First-principles data

Q: What does r2SCAN+rVV10 give for Sr2MgBi2 (space group #36) (300 K)?
A: The κph ∥ a is 2.0 W m-1 K-1, the κL along b is 1.2 W m-1 K-1 and the c-axis lattice thermal conductivity is 1.4 W m-1 K-1.

Q: What does r²SCAN give for NaErGeO4 (space group Pnma) (at 600 K)?
A: The lattice thermal conductivity is 2.5 W m-1 K-1, the lattice thermal conductivity κl in the absence of isotopic disorder is 2.5 W m-1 K-1, the κ_lat (grain size 100 nm) is 2.0 W m-1 K-1, the thermal diffusivity of the lattice is 0.88 mm²/s, the heat capacity at constant volume (Cv) is 2.84 MJ/(m³ K) and the specific-heat-weighted anharmonic phonon linewidth in percent of frequency is 4.6.